Simulation summary

crystal & space group & system & theory & result & experiment \\
\hline
Rb$_{2}$SnPbAsBi & Pm, #6 & - & HSE06 & E − E(P3m1 order, 0% unlike pairs) -0.436 meV per atom & - \\
CsUO$_{3}$F & P2$_{1}$/m, #11 & T/K = 300 & r2SCAN & median phonon mean free path for heat conduction 5.5 nm; median heat-carrier speed 1.8 km s⁻¹; median τ of heat-carrying phonons 3.9 ps & - \\
Sr$_{2}$ZrO$_{4}$ & Pbam, #55 & - & r2SCAN & energy above hull (E$_{hull}$) 30 meV per atom; cohesive energy E$_{c}$ 6.34 eV/atom; crystal density 5.23 g/cm^3 & - \\
Rb2SnPo2 & Ibam & - & PBEsol & conduction-band effective mass 0.72 m_0 & - \\
Y2Co17C & C2/m & - & r2SCAN & ⟨V$_{Bader}$⟩(Y) 13.9 Å^3; ⟨V$_{Bader}$⟩(Co) 12.2 Å^3; ⟨V$_{Bader}$⟩(C) 9.7 Å^3 & - \\
Na2W4O13 & P-1 & - & r2SCAN & E$_{f}$ -2.3 eV/atom & formation enthalpy = -4311 kJ/mol \\
CsPt$_{2}$S$_{3}$ & R-3m, #166 & - & r2SCAN & compression modulus 35 GPa & - \\
Sc2Mo4Si5 & Ibam & - & r2SCAN & real dielectric function ε$_{1}$(633 nm) 12; ε″(633 nm) 25 & - \\
LaRhSn5 & P4/mmm & - & r2SCAN & compression modulus 73 GPa & - \\
Li$_{2}$PbSe$_{3}$ & Cmc2$_{1}$, #36 & - & r2SCAN+rVV10 & magnetic moment 0.0 μB/atom & - \\
RbPH & P1, #1 & - & HSE06 & crystal density 2.223 g/cm^3; nearest-neighbor distance averaged over all atoms 1.917 angstrom; a 5.313 angstrom; unit-cell parameter b 6.317 angstrom; unit-cell edge length c 6.259 angstrom; average distance from the Rb site to its first coordination shell 3.383 angstrom & - \\
Al$_{4}$C$_{2}$SeS & I-4, #82 & S-on-Se antisite (S$_{Se}$), in the growth regime where the defect forms most readily & r2SCAN with HSE06 band edges & defect formation energy at mid-gap 0.01 eV & - \\